According to r2SCAN, Zr4InN2 (space group Cmcm) has a single-crystal elastic constant C11 of 269 GPa, a single-crystal elastic constant C12 of 116 GPa, a single-crystal elastic constant C13 of 110 GPa, a single-crystal elastic constant C22 of 250 GPa, a single-crystal elastic constant C23 of 119 GPa and a single-crystal elastic constant C33 of 262 GPa. According to r²SCAN+rVV10, CsC2N2I3 (space group Pmmn) has a single-crystal elastic constant C44 of 9.1 GPa, a single-crystal elastic constant C55 of 2.6 GPa and a single-crystal elastic constant C66 of 2.7 GPa. At the r²SCAN+rVV10 level, C14H6CaCuN2O8 (space group P21/c) shows a single-crystal elastic constant C11 of 31.1 GPa, a single-crystal elastic constant C12 of 19.1 GPa, a single-crystal elastic constant C13 of 25.9 GPa, a single-crystal elastic constant C22 of 94.0 GPa, a single-crystal elastic constant C23 of 13.0 GPa and a single-crystal elastic constant C33 of 32.8 GPa. At the r2SCAN level, Rh5CoNb2 (space group Amm2, No. 38) shows a single-crystal elastic constant C44 of 120 GPa, a single-crystal elastic constant C55 of 104 GPa and a single-crystal elastic constant C66 of 108 GPa. According to r2SCAN, AgRuF5 (space group C2/c) has a single-crystal elastic constant C11 of 51.9 GPa, a single-crystal elastic constant C12 of 6.8 GPa, a single-crystal elastic constant C13 of 40.1 GPa, a single-crystal elastic constant C22 of 22.5 GPa, a single-crystal elastic constant C23 of 21.0 GPa and a single-crystal elastic constant C33 of 74.2 GPa. At the r2SCAN level, Ir2Y7Se2 (space group Imm2, No. 44) shows a single-crystal elastic constant C44 of 28.9 GPa, a single-crystal elastic constant C55 of 45.0 GPa and a single-crystal elastic constant C66 of 45.6 GPa. At the r2SCAN level, Sn3ZnLa3 (space group C2/m, No. 12) shows a single-crystal elastic constant C11 of 107 GPa, a single-crystal elastic constant C12 of 37.4 GPa, a single-crystal elastic constant C13 of 21.9 GPa, a single-crystal elastic constant C22 of 90.6 GPa, a single-crystal elastic constant C23 of 51.7 GPa and a single-crystal elastic constant C33 of 109 GPa. At the r2SCAN level, ZnGeAsP (space group Cc, No. 9) shows a single-crystal elastic constant C44 of 63.9 GPa, a single-crystal elastic constant C55 of 64.0 GPa, a single-crystal elastic constant C66 of 35.0 GPa, a single-crystal elastic constant C15 of -0.5 GPa, a single-crystal elastic constant C25 of 0.9 GPa and a single-crystal elastic constant C35 of -0.6 GPa. At the r2SCAN level, AlBaBO4 (space group Cm, No. 8) (remark: elastically unstable) shows a single-crystal elastic constant C46 of -45.6 GPa. According to r2SCAN, Hf2Ti3Cu2 (space group R3m) has a single-crystal elastic constant C11 of 194 GPa, a single-crystal elastic constant C12 of 106 GPa, a single-crystal elastic constant C13 of 76.0 GPa, a single-crystal elastic constant C33 of 211 GPa, a single-crystal elastic constant C44 of 41.4 GPa and a single-crystal elastic constant C14 of 12.8 GPa. According to r2SCAN, ZnRhMg2Sr (space group P4/mmm, No. 123) has a single-crystal elastic constant C11 of 114 GPa, a single-crystal elastic constant C12 of 14.1 GPa, a single-crystal elastic constant C13 of 23.8 GPa, a single-crystal elastic constant C33 of 129 GPa, a single-crystal elastic constant C44 of 9.2 GPa and a single-crystal elastic constant C66 of 3.8 GPa. At the r2SCAN level, Co3Fe2Mn (space group P4/mmm, No. 123) shows a single-crystal elastic constant C11 of 334 GPa, a single-crystal elastic constant C12 of 146 GPa, a single-crystal elastic constant C13 of 145 GPa, a single-crystal elastic constant C33 of 321 GPa, a single-crystal elastic constant C44 of 156 GPa and a single-crystal elastic constant C66 of 157 GPa.